Simulation summary

TlGaAl<sub>3</sub>O<sub>8</sub> (Cm) was studied in GGA-PBEsol, where its cell volume (26 atoms) equals 275.8 Å³ and its volume per atom equals 10.61 Å³.

Within r²SCAN+rVV10, RbLi6TaO6 (R-3m) is found to have a unit cell volume (hexagonal axes) of 421.7 Å³ and a number of atoms in the cell of 42.

SnGe<sub>2</sub>Se<sub>3</sub> (P2<sub>1</sub>/m) was studied in r²SCAN+rVV10, where its volume of the conventional unit cell (12 atoms) equals 303.9 Å³ and its volume per atom equals 25.32 Å³.

Within GGA-PBEsol, Rb<sub>2</sub>SeBr<sub>4</sub> (I4/mmm) is found to have a volume of the conventional unit cell (14 atoms) of 519.5 Å³.

MnCrTa2N2 (P4mm) was studied in GGA-PBEsol, where its volume of the conventional unit cell equals 64.56 Å³ and its number of atoms in the cell equals 6.

KAgReBr<sub>6</sub> (P312) was studied in r²SCAN, where its volume of the unit cell equals 303.0 Å³ and its number of formula units Z equals 1.

AgAl<sub>5</sub> (C2/m) was studied in GGA-PBEsol, where its cell volume equals 195.8 Å³ and its number of formula units Z equals 2.

Within r²SCAN, YRu<sub>2</sub>P<sub>2</sub> (I4/mmm) is found to have a unit cell volume (10 atoms) of 155.6 Å³ and a volume per atom of 15.56 Å³.

Within MS2, monoclinic CuF2 (P21/c) is found to have a volume of the unit cell (Z = 2) of 70.08 Å³.

Within HSEsol, MgPtPdSi (F-43m) is found to have a unit cell volume of 225.6 Å³ and a number of formula units Z of 4.

Sn3CO8 (Cmmm) was studied in SevenNet-l3i5 (machine-learned potential), where its conventional cell volume equals 276.4 Å³ and its number of formula units Z equals 2.

Within WC, ordered CdS<sub>0.5</sub>Te<sub>0.25</sub>Se<sub>0.25</sub> (Pm) is found to have a unit-cell volume of 220.6 Å³ and a number of atoms in the cell of 8.

Within MACE-MPA-0 (machine-learned potential), VIr<sub>4</sub>Si<sub>5</sub> (P3m1) is found to have a unit cell volume of 157.5 Å³ and a number of atoms in the cell of 10.

TiMo<sub>2</sub>SiC<sub>4</sub> (P3m1) was studied in r²SCAN, where its unit cell volume equals 96.98 Å³ and its number of formula units Z equals 1.

Within GGA-PBEsol, cubic SrMoO<sub>3</sub> is found to have a unit cell volume (Z = 1) of 61.84 Å³ and a volume per atom of 12.37 Å³.

As<sub>5</sub>P (Aem2) was studied in PET-MAD-S 1.6+D3(BJ) (machine-learned potential) (remark: doubtful: it relaxed to a cell whose proportions differ from the given one's by over 8%), where its conventional cell volume equals 550.7 Å³ and its number of formula units Z equals 4.

Hf2GaAl3 (R-3m) was studied in WC, where its unit cell volume (hexagonal axes) equals 302.5 Å³ and its number of atoms in the cell equals 18.

Within r²SCAN+D3(BJ)-ATM, Y2TaNbSi2 (P-4m2) is found to have a cell volume of 123.1 Å³ and a number of formula units Z of 1.

CuCo (P-3m1) was studied in GGA-PBE, where its unit cell volume equals 45.99 Å³ and its number of formula units Z equals 2.

LaAu3 (P63/mmc) was studied in r²SCAN+SOC, where its cell volume V equals 180.4 Å³ and its number of atoms in the cell equals 8.

Within DFT-LDA, CO (F-43m) is found to have a unit cell volume (Z = 4) of 77.93 Å³.

Within r²SCAN+rVV10, MgCd2F6 (P-31m) is found to have a volume of the conventional unit cell of 116.5 Å³ and a number of atoms in the cell of 9.

Within r²SCAN, HfTa<sub>3</sub>O<sub>8</sub> (C2/m) is found to have a cell volume of 287.2 Å³ and a number of atoms in the cell of 24.

Na<sub>2</sub>NiO<sub>2</sub> (P-3m1) was studied in vdW-DF-cx, where its unit cell volume (Z = 1) equals 69.46 Å³.

ordered C<sub>2</sub>Si<sub>0.5</sub>Ge<sub>2.5</sub> (Cm) was studied in HSE, where its cell volume V (20 atoms) equals 268.1 Å³.

Within r²SCAN, LaScSe<sub>2</sub> (R3m) is found to have a volume of the unit cell (hexagonal axes, 12 atoms) of 293.3 Å³.

Within r²SCAN, PbZrTe (P4/nmm) is found to have a cell volume V (6 atoms) of 155.4 Å³.

Tl<sub>2</sub>NCl (Pmn2<sub>1</sub>) was studied in DFT-LDA, where its cell volume equals 180.4 Å³ and its number of atoms in the cell equals 8.

CuZnSTe (R3m) was studied in GGA-PBEsol, where its unit cell volume (hexagonal axes) equals 258.6 Å³, its number of formula units Z equals 3 and its volume per atom equals 21.55 Å³.

Within MACE-MPA-0 (machine-learned potential), Ba<sub>2</sub>Pd<sub>2</sub>TeSeO<sub>12</sub> (C2) is found to have a volume of the unit cell of 553.9 Å³ and a number of formula units Z of 2.

Within r²SCAN, Ba<sub>3</sub>IrIn<sub>2</sub> (C2/c) is found to have a unit-cell volume of 903.8 Å³ and a number of atoms in the cell of 24.

Within HSE, chalcopyrite-type LiPN<sub>2</sub> is found to have a unit cell volume of 147.7 Å³, a number of atoms in the cell of 16 and a volume per atom of 9.230 Å³.